First-principles data

| Crystal | Space group | Method | Result |
|---|---|---|---|
| intermetallic MnRu2Ga | R-3m | r²SCAN | unit cell volume (hexagonal axes) 158.6 Å³; number of formula units Z 3 |
| antifluorite Mg2Pb | - | GGA-PBE | unit cell volume (Z = 4) 350.1 Å³ |
| CaPbHfTiO6 | I-4 | PET-MAD-S 1.6+D3(BJ) (machine-learned potential) | unit cell volume 247.9 Å³; number of formula units Z 2; volume per atom 12.39 Å³ |
| As4S5 | P2_1/m | r2SCAN+rVV10 | unit cell volume 454.5 Å³; number of formula units Z 2; volume per atom 25.25 Å³ |
| gallium arsenide GaAs | - | PBE+D3 | unit cell volume 187.9 Å³; number of atoms in the cell 8 |
| monazite-type CaSeO4 | - | r²SCAN | unit cell volume (24 atoms) 314.4 Å³ |
| zirconium titanium silicide ZrTiSi | P4/nmm | r²SCAN | unit cell volume 106.3 Å³; number of formula units Z 2 |
| intermetallic LiSc6Ir5 | Immm | r²SCAN | unit cell volume 402.5 Å³; number of atoms in the cell 24; volume per atom 16.77 Å³ |
| ordered Sn0.5Si0.5O2 | Cmmm | GGA-PBEsol | unit cell volume (12 atoms) 119.1 Å³; volume per atom 9.927 Å³ |
| stannite-type Cu2MgSnSe4 | - | r2SCAN+rVV10 | unit cell volume (Z = 2) 379.0 Å³; volume per atom 23.69 Å³ |
| intermetallic MnFe | P-6m2 | MACE-MPA-0 (machine-learned potential) | unit cell volume 20.74 Å³; number of atoms in the cell 2 |
| Ag2O | P42/mnm | r2SCAN-L | unit cell volume 96.31 Å³; number of atoms in the cell 6 |